- Ag7Te (Fm-3m, No. 225): DFT-r2SCAN mean Bader basin volume (Ag) 18.1 Å³, mean Bader basin volume (Te) 23.1 Å³
- Ba4Hf3S10 (I4/mmm, No. 139): r2SCAN+rVV10 mean Bader basin volume (Ba) 27.4 Å³, mean Bader basin volume (Hf) 11.7 Å³, mean Bader basin volume (S) 29.2 Å³
- Cs8Au4HBr3 (R-3m, No. 166): r2SCAN+rVV10 mean Bader basin volume (Cs) 41.1 Å³, mean Bader basin volume (Au) 51.1 Å³, mean Bader basin volume (H) 27.6 Å³, mean Bader basin volume (Br) 47.2 Å³
- LaYNi2Si4 (Amm2, No. 38): DFT-r2SCAN mean Bader basin volume (La) 20.1 Å³, mean Bader basin volume (Y) 15.1 Å³, mean Bader basin volume (Ni) 14.9 Å³, mean Bader basin volume (Si) 17.9 Å³
- Ti2Cu (Cmcm): DFT-r2SCAN mean Bader basin volume (Ti) 14.1 Å³, mean Bader basin volume (Cu) 17.2 Å³
- Nb2CoGa3 (P63/mmc): DFT-r2SCAN mean Bader basin volume (Nb) 15.8 Å³, mean Bader basin volume (Co) 13.5 Å³, mean Bader basin volume (Ga) 14.1 Å³
- Nb2NiIr (P4/mmm, No. 123): DFT-r2SCAN mean Bader basin volume (Nb) 13.4 Å³, mean Bader basin volume (Ni) 13.0 Å³, mean Bader basin volume (Ir) 20.1 Å³
- CsNiF3 (R-3m): r2SCAN+U mean Bader basin volume (Cs) 31.2 Å³, mean Bader basin volume (Ni) 8.9 Å³, mean Bader basin volume (F) 13.7 Å³